DFT results

formula & space group & case & theory & remark & result & expt. \\
\hline
Al2MgO4 spinel & - & temperature: 300 & Boltzmann equation in r2SCAN & - & mean phonon thermal conductivity at room temperature calculated with the r2SCAN functional 35.79 W m⁻¹ K⁻¹; lattice contribution to the thermal conductivity along the least conducting axis at room temperature, calculated by solving the BTE with the r²SCAN functional 35.79 W m⁻¹ K⁻¹; ratio of κL in the most conductive direction to that in the least conductive at room temperature (Boltzmann transport, r²SCAN) 1.00; mean fractional phonon linewidth at room temperature from r²SCAN Boltzmann transport calculations 0.77 %; Wigner coherence term as a fraction of the total lattice thermal conductivity at room temperature (r2SCAN, Boltzmann transport) 3.38 % & thermal conductivity 0.15 W/(cm K) (spinel, single crystal, 298 K) \\
parkerite-type Bi2Rh3S2 & - & - & r2SCAN+rVV10 & - & transport spin polarization (negative if minority spins dominate) 0.00 %; vF (rms) 3.93 10⁵ m/s; minimum plasma frequency over all directions 1.84 eV; bulk resistivity times mean free path, ρ0λ 34.5 10⁻¹⁶ Ω m²; resistivity–mean free path product along the most favorable axis 24.9 10⁻¹⁶ Ω m²; product of bulk resistivity and mean free path along the least favourable axis 62.4 10⁻¹⁶ Ω m² & - \\
CuPd3Hf8 & P4/mmm, No. 123 & - & r2SCAN & - & 400–700 nm absorption cross section per volume of a sphere in water in the small-particle limit 13 μm²/μm³; 700–1350 nm absorption cross section per volume of a sphere in water in the small-particle limit 5.0 μm²/μm³ & - \\
Co2MgS4 & Fd-3m, No. 227 & - & r2SCAN & - & average frequency weighted by the Mg partial VDOS 278 cm^-1; average frequency weighted by the Co partial VDOS 255 cm^-1; average frequency weighted by the S partial VDOS 290 cm^-1 & - \\
PbSr2BaS4 & Imma, No. 74 & - & r2SCAN+rVV10 & - & m*_DOS (electrons) 0.58 m0; conduction-band effective DOS at room temperature 1.1e+19 cm^-3; E_CB2 − E_CB1 0.08 eV; hole eff. mass 1.1 m0; effective hole mass for density of states calculations 2.3 m0; 300 K effective density of valence-band states NV 8.7e+19 cm^-3 & - \\
Ca3TeS2 & Immm, No. 71 & - & r2SCAN+rVV10 & - & electron effective mass along b 0.33 m0; electron effective mass along a 0.46 m0; electron m* (∥ c) 0.50 m0 & - \\
alpha-quartz GeO2 & P3_121, No. 152 & V(O) center, optimal growth conditions for forming the defect & r2SCAN with HSE06 band edges & further charges may be stable & formation energy with the Fermi level at midgap 0.62 eV & - \\
Cd2GeSiAs4 & I-4 & P on Si's site, in the growth that favours it most & r2SCAN+rVV10 with HSE06 band edges & - & energy of formation for net charge +1 with the electron chemical potential at the VBM 0.42 eV; energy of formation for net charge 0 with the electron chemical potential at the VBM 1.42 eV; energy of formation for net charge -1 with the electron chemical potential at the VBM 2.58 eV & - \\
IrSi3As2 & P1 & at 600 K & r2SCAN & - & a-axis phonon thermal conductivity κph 8.1 W m⁻¹ K⁻¹; κL along b 9.3 W m⁻¹ K⁻¹; lattice thermal conductivity along [001] 7.0 W m⁻¹ K⁻¹ & - \\
tetragonal Ti3Bi4O12 & - & CB electrons & r2SCAN + spin-orbit coupling & - & thermoelectric power at 900 K and a carrier density of 1e+18 cm⁻³ -595 uV/K; thermoelectric power at 900 K and a carrier density of 1e+19 cm⁻³ -398 uV/K; thermoelectric power at 900 K and a carrier density of 1e+20 cm⁻³ -218 uV/K; thermoelectric power at 900 K and a carrier density of 1e+21 cm⁻³ -115 uV/K & - \\
Cr2MgTe4 & Fd-3m, No. 227 & - & r2SCAN+rVV10 & - & η of the EFG at Te 0.00 & - \\
SnFeMn2 & Imm2, No. 44 & - & r2SCAN & - & shear modulus 44.6 GPa; Young's modulus 115 GPa; Poisson's ratio ν 0.29; density ρ 7.70 g/cm^3; K 91.6 GPa; A^U 3.7 & - \\
SnNi2V & Fm-3m, No. 225 & using the NbNi2Sn cell parameters & PET-OMat-S (machine-learned potential) & - & minimum optical phonon frequency ω_min at the Γ point (imaginary modes negative) 69.98 cm^-1 & - \\
PtSn/ZnO(0001) & - & - & r2SCAN with HSE06 band edges & this method failed its lab check & n-type Schottky barrier height -0.08 eV; p-type Schottky barrier height 2.58 eV & - \\
Hf3Rh5 & Cmmm & - & r2SCAN & - & average Bader charge of Hf 1.71 e; average Bader charge of Rh -1.03 e & - \\
BiSb3Te6 & P2_1/m, No. 11 & - & r2SCAN+rVV10 & - & average Bader charge of Bi 0.76 e; average Bader charge of Sb 0.61 e; average Bader charge of Te -0.43 e & - \\
hexagonal WC(11-20) with a HfO2(011) [Pbca] overlayer & - & - & r2SCAN+rVV10 & an idealized interface; this method failed its lab check & inverse interfacial capacitance density at fixed ionic positions 0.5 m²/F; additional equivalent oxide thickness (EOT) with clamped ions 0.2 angstrom & - \\
SnPtTb & P-62m, No. 189 & - & PBEsol & 4f moments left out & magnetic moment 0.0 μ_B/atom & - \\
CuHo2B4O10 & P2_1/c, No. 14 & - & r2SCAN & 4f levels left out & E_above_hull 1 meV per atom; density ρ 6.49 g/cm^3; net magnetisation without the 4f contribution 1 μB per formula unit & - \\
Al4ZnAg3La2 & P-4m2, No. 115 & - & r2SCAN & - & hyperbolic window width 0.00 eV; absorptive part ε2 of the interband dielectric function averaged from 800 to 2500 nm 28 & - \\
ZnCd5SeS3Te2 & Cm, No. 8 & ε_biax = -1% in the (010) plane & HSE06 & - & volume 28 Å³/atom & - \\
PbAs2O6 & P-31m & holes & HSE06 + spin-orbit coupling & - & thermoelectric power at 600 K and a carrier density of 1e+18 cm⁻³ 592 uV/K; thermoelectric power at 600 K and a carrier density of 1e+19 cm⁻³ 395 uV/K; thermoelectric power at 600 K and a carrier density of 1e+20 cm⁻³ 208 uV/K; thermoelectric power at 600 K and a carrier density of 1e+21 cm⁻³ 87 uV/K & - \\
PtCaTeO6 & P312, No. 149 & T = 600 K & r2SCAN & - & median phonon mean free path for heat conduction 20 nm; median group speed of heat-conducting phonon modes 2.8 km s⁻¹; median heat-carrier lifetime 7.0 ps & - \\
AlB2-type YB2 & - & - & r2SCAN & - & density ρ 5.04 g/cm^3; E_compound − E_competing phases -8 meV per atom; cohesion energy 6.12 eV atom⁻¹; N(EF) 0.28 per eV per atom & density 5.07 g/cm³ (AlB2 type, calculated from lattice constants, X-ray density) \\